At the r2SCAN meta-GGA level, RuScY (I4mm, No. 107) shows a states at the Fermi level of 0.38 per eV per atom.
At the r2SCAN with HSE06 band edges level, a V_Br center in BaBrHO (Pnma, No. 62) shows a unpaired electrons (charge +1) of 0.00, a unpaired electrons (charge 0) of 1 and a unpaired electrons (charge -1) of 0.00.
At the DFT (PBEsol) level, Br₂Cs₂ORb₂ (I4/mmm, No. 139) shows a volume of 37.9 Å³/atom.
According to r2SCAN+rVV10, Bi₂Te₂Se(0001) with a Zr₃Al₃C₅(0001) overlayer (remark: this method failed a lab check: work of separation) has a work of separation of 1.21 J/m².
According to r2SCAN meta-GGA, the (111) surface of GaSiV₆ (Pm3̄, No. 200) (terminated by a half layer of Si over 3 V) has a surface energy of 2.48 J/m2.
At the r2SCAN meta-GGA level, SrCdH4F8 (F222) shows a volume of 11.3 Å³/atom.
According to r2SCAN meta-GGA, Sr3Rh3Sn (Cmcm) has a nearest neighbours (Rh–Rh) of 2.62 Å, a nearest neighbours (Rh–Sn) of 2.66 Å and a nearest neighbours (Sr–Rh) of 3.06 Å.
According to r2SCAN meta-GGA, the 119Sn Mössbauer spectrum of SSnY (P4/nmm, No. 129) has an isomer shift against CaSnO3 or SnO2 (Sn) of 2.06 mm/s, a quadrupole splitting (Sn) of 1.31 mm/s, a field gradient Vzz (Sn) of -15.8 ×10²¹ V/m² and a field gradient's asymmetry (Sn) of 0.00.
According to HSE06 hybrid DFT, Be on Ga's site next to Sn on In's site in CuAu-I ordered InGaAs2 (P-4m2) (an ordered alloy) (remark: Be_Ga–Sn_In(0) can rearrange into a lower defect) has a binding energy (positive if they attract) (Fermi level at the valence band's top) of 0.27 eV, a binding energy (positive if they attract) (Fermi level at mid-gap) of 0.27 eV, a binding energy (positive if they attract) (Fermi level at the conduction band's bottom) of 0.27 eV and a binding energy (positive if they attract) (between neutral defects) of 0.89 eV.
At the r2SCAN meta-GGA level, Al₄Au₅ (Immm, No. 71) shows a plasma frequency of 5.58 eV, a rms Fermi velocity of 9.48 ×10⁵ m/s, a resistivity times mean free path of 15.7 ×10⁻¹⁶ Ω m², a lowest plasma frequency of 4.41 eV, a highest plasma frequency of 6.73 eV and a resistivity times mean free path along best axis of 11.3 ×10⁻¹⁶ Ω m².
According to r2SCAN+rVV10, PbMo2O5(SeO3)2 (P-1) has a computed least direct gap with spin-orbit coupling of 2.57 eV.
According to HSE06 hybrid DFT, Cd₂Pb₂SeTe₃ (Fmm2, No. 42) (lattice parameters set to Cd₂Hg₂SeTe₃ values) has a computed band gap of 0.42 eV.
At the DFT (PBEsol) level, monoclinic Ga₂O₃ (+2.4% (100) biaxial strain, out-of-plane dimension fixed) shows a lowest optical phonon at the zone centre (negative if imaginary) of 102.9 cm⁻¹, a mean electronic relative permittivity of 4.323 and a long-wavelength refractive index (mean over directions) of 2.079. In the lab, unstrained Ga2O3 (C2/m) shows an electronic permittivity of 3.7 (square of refractive index) and a refractive index of 1.93.
At the r2SCAN+U level, F₆MnNb (Fm3̄m, No. 225) shows a largest spin moment within a sphere of 4.24 μB.
At the r2SCAN meta-GGA level, Cd₂H₈KRb₃ (P3̄m1, No. 164) shows a field gradient Vzz (K) of -1.21 ×10²¹ V/m², a field gradient's asymmetry (K) of 0.00, a quadrupole coupling size (K) of 1.76 MHz, a highest NQR line (K) of 0.882 MHz, a field gradient Vzz (Cd) of -6.93 ×10²¹ V/m² and a field gradient's asymmetry (Cd) of 0.00.
According to r2SCAN+rVV10 shifted to the HSE06 gap, Br₆GaIn₃Na₂ (C2/m, No. 12) has a refractive index at 589 nm (at 6° from a) of 2.40, a refractive index at 589 nm (along b) of 2.45 and a refractive index at 589 nm (nearly perpendicular to the ab plane) of 2.47.
At the r2SCAN meta-GGA level, the Se impurity in Pt at T = 750 K shows a segregation energy at the deepest site of -1.303 eV and a volume added per dissolved atom of 3.979 Å³.
According to HSE06 hybrid DFT, ZrSn2Se4 (Pbam) has a computed least direct gap of 1.06 eV, a computed band gap with spin-orbit coupling of 0.99 eV and a computed least direct gap with spin-orbit coupling of 1.03 eV.
At the r2SCAN+rVV10 level, Ag₂Cl₈NaRh (P1̄, No. 2) shows a field gradient Vzz (Rh) of -2.81 ×10²¹ V/m² and a field gradient's asymmetry (Rh) of 0.51.
According to r2SCAN meta-GGA, Ti4Ga2CO (P-3m1) has an interband ε2 (3 eV) of 13 and an interband ε2 (5 eV) of 14.
At the HSE06 hybrid DFT level, AgS₄SnTe (Imma, No. 74) shows a computed band gap with spin-orbit coupling of 0.00 eV.
According to r2SCAN meta-GGA, Rh₆Si₄U (P6̄m2, No. 187) has a magnetisation of 0.16 T and a spin polarisation at Fermi level of 8 %.
At the derived from diffusion Monte Carlo on cohesion (with LDA's fixed nodes) and from the RPA on formation and cohesion (on r2SCAN's orbitals) level, Ba₂Cl₂Te (P3̄m1, No. 164) shows a shortfall of the RPA's cohesive energy of 0.25 eV per atom.
According to HSE06+BSE, BaNiO₃ (P6₃mc, No. 186) (-1.5% [112̄0] uniaxial strain) has an energy of the lowest bright exciton of 2.836 eV.
At the r2SCAN meta-GGA level, Ag₂CaF₈Hf (Pmmm, No. 47) shows an electron mass (along b) of 0.53 m_e, an electron mass (along c) of 0.63 m_e and an electron mass (along a) of 0.66 m_e.
At the HSE06 hybrid DFT level, Cl on Se's site in Ga2SbSe4 (P4/nnc) shows a transition level above valence band (+1/-1) of 1.86 eV and a transition level below conduction band (+1/-1) of 0.62 eV.
At the r2SCAN+DMFT at 600 K with a fixed double counting level, BaCo₂Ge₂ (I4/mmm, No. 139) (double counting: fixed, kelvin: 600) shows a magnetic ions' share of the states at the poorer edge of the gap by DMFT, taken as 0 if there is no gap or a wide band sets it of 0.00 %.
At the HSE06+D3 level, FGeH₃ (P2₁/c, No. 14) shows a density of 2.295 g/cm³, a mean distance to the nearest neighbour of 1.575 Å, a lattice constant a of 4.514 Å, a lattice constant b of 7.751 Å, a lattice constant c of 9.012 Å and a β of the conventional cell of 119.7 °.
At the r2SCAN meta-GGA level, a self-trapped hole in Mg₂SSe (P3m1, No. 156) shows a trapping energy of 0.12 eV, a level above valence band of 0.67 eV and a distortion energy of 0.55 eV.
At the HSE06+BSE level, BrCLaN₂ (P2₁/m, No. 11) (lattice parameters set to LaCN₂Cl values) (remark: doubtful) shows a binding energy of the lowest direct exciton of 0.749 eV, an energy of the lowest bright exciton of 4.179 eV and a refractive index at 589 nm with excitons of 2.281.
According to r2SCAN meta-GGA, Au₂Ga₅Mg₅ (C2/m, No. 12) has a colour CIELAB (L*) of 87, a colour CIELAB (a*) of 0.00, a colour CIELAB (b*) of -1 and a colour CIELAB (C*) of 1.
At the r2SCAN meta-GGA level, Na₃O₁₉Ta₇ (P6₃/m, No. 176) (nonmagnetic calculation) shows a formation energy of -2.89 eV/atom.